Simulation summary

At the PBEsol level, YAgSSe (space group P21) (at 4 GPa) shows a V/N of 20.9 A^3/atom. At the r2SCAN+rVV10 level, TiTaN (space group P4/nmm) shows a formation energy per atom of -1.31 eV/atom. According to r2SCAN, Nb6MnFe (space group I4/mmm) has an occupation n_4d per Nb atom of 4.3, a DOS-weighted average of E − E_F over occupied Nb 4d states of -1.94 eV, an occupation n_3d per Mn atom of 5.7, a DOS-weighted average of E − E_F over occupied Mn 3d states of -2.23 eV, an occupation n_3d per Fe atom of 6.7 and a DOS-weighted average of E − E_F over occupied Fe 3d states of -2.35 eV. At the r2SCAN+U level, AlWO4 (space group Cmmm) (at 300 K) shows a κ_L,a of 25 W m⁻¹ K⁻¹, a b-axis lattice thermal conductivity of 20 W m⁻¹ K⁻¹ and a LTC along the c-axis of 18 W m⁻¹ K⁻¹. According to r2SCAN with HSE06 band edges, substitutional nitrogen on the sulfur site in Ga4SnS7 (space group Pc) (site 2a at 0.22 0.24 0.93) (remark: further charges may be stable) has a (0/-1) charge transition level above the VBM of 0.78 eV and a (0/-1) charge transition level below the CBM of 2.47 eV. At the r2SCAN level, La2Ru3IrGe4 (space group P-4m2) shows a ρλ along the worst axis of 24.9 ×10⁻¹⁶ Ω m². At the r2SCAN+U+rVV10 level, V(C4O4)F·2H2O (space group P21/c) shows a Néel point of 23 K, a mean-field estimate of the ordering temperature of 73 K, a θ_CW of -74 K, a width of the magnon spectrum of 19 meV, a highest magnon speed of 11 km s⁻¹ and a lowest magnon propagation speed of 0.79 km s⁻¹. According to r2SCAN+U, FrCoO2 (space group Cmcm) has a formation energy per atom of -1.34 eV/atom.